Computed values

* GaIn$_5$P$_5$As (Pmm2, No. 25): DFT (r2SCAN) calculated band gap 0.89 eV
* AlCu$_2$Ti (P4mm, No. 99): RPA@r2SCAN formation energy -0.20 eV/atom
* InAuSb (P3m1, No. 156): r2SCAN+rVV10 mean Bader charge (Au) -0.77 e, mean Bader charge (In) 0.61 e, mean Bader charge (Sb) 0.15 e
* AlRb$_6$Sb$_3$ (P2$_1$/m, No. 11), at 300 K: r2SCAN+rVV10 frequency below which heat is carried (50%) 22 cm-1, frequency below which heat is carried (90%) 78 cm-1